- Cu3MgFe2O8 in C2/m: r2SCAN+U formation energy -1.35 eV/atom
- YB in Cmcm: MACE-MPA-0 (machine-learned potential) (remark: without LO-TO splitting) maximum zone-center phonon frequency (no LO-TO splitting) 877 cm⁻¹
- ZnMoN2 in P63mc: HSE06 HSE06 minimum same-k energy spacing from the lowest conduction band to the next near the conduction band minimum (up to 5 eV) 1.04 eV
- Ti2MoFe6 in R-3m: r2SCAN incompressibility 158 GPa
- CrAlSe3 in Cmc21, neutral Se-on-Al antisite defect, supercell of 30 atoms: r2SCAN+rVV10 (remark: doubtful: the moment doesn't fit the electron count, so bands are partly filled on this k-mesh) M_tot per cell 17.89 μ_B, maximum atom-resolved spin moment 3.106 μ_B
- ordered SrIn1.5Al0.5 in P3m1: r2SCAN n(In 5s) per atom summed over filled states 1.2, occupied In 5s band center relative to the Fermi level -6.02 eV, n(In 5p) per atom summed over filled states 2.5, occupied In 5p band center relative to the Fermi level -2.38 eV, n(Al 3p) per atom summed over filled states 2.4, occupied Al 3p band center relative to the Fermi level -2.43 eV
- Cu2InBS4 in I-4, temperature: 300, mass of: B, mass: 114.8: Boltzmann equation in r2SCAN, with B's mass set to 114.8 r2SCAN Boltzmann-transport lattice thermal conductivity κ_lat at 300 K, averaged over x, y and z, with the mass of one element artificially changed 4.11 W/m-K, lattice thermal conductivity along the most conductive direction at 300 K (BTE, r2SCAN, atomic mass of one element changed) 4.17 W/m-K, smallest principal component of the lattice thermal conductivity tensor at 300 K from the Boltzmann transport equation with r²SCAN and a modified mass for one element 3.98 W/m-K, r2SCAN-BTE phonon thermal conductivity anisotropy factor (highest/lowest direction) at 300 K after changing the atomic mass of one element 1.05, r2SCAN BTE isotope-pure κph at T = 300 K, averaged over directions, with one element assigned a different mass 4.15 W/m-K, mean relative phonon linewidth at 300 K (BTE, r2SCAN, one element's mass changed) 2.89 %
- Li2PHSe4 in Pmn21: r2SCAN me* along c 0.54 m0, electron effective mass along a 0.71 m0, effective electron mass in the b direction 1.3 m0
- Sr2CuFeO3S in P4/nmm: r2SCAN band gap pressure coefficient 43.1 meV/GPa, theoretical volumetric deformation potential of the energy gap -4.33 eV, theoretical change in the smallest direct energy gap per unit volumetric strain -4.33 eV, logarithmic derivative of the magnetic moment with respect to volume 0.16, B 100 GPa
- CuSbS3 in R-3, W incorporated on the Sb sublattice, at the defect's most favorable μ limit: r2SCAN+rVV10 with HSE06 band edges charge-state +1 formation energy (EF at the VB maximum) 0.75 eV, charge-state 0 formation energy (EF at the VB maximum) 1.38 eV, charge-state -1 formation energy (EF at the VB maximum) 2.24 eV
- Tl6IBr5 in C2/m: r2SCAN+rVV10 shifted to the HSE06 gap theoretical absorption edge offset above Eg 0.05 eV, energy at which direct absorption first reaches 10 per micrometre 3.63 eV, α at 589 nm (direct transitions only) 0.00 per μm, theoretical maximum power conversion efficiency of a 0.5 μm thick solar cell from direct absorption 8.1 %
- SrScS2F in P4/mmm: r2SCAN Vzz(F) 4.85 ×10²¹ V/m², electric field gradient asymmetry η at the fluorine nucleus 0.00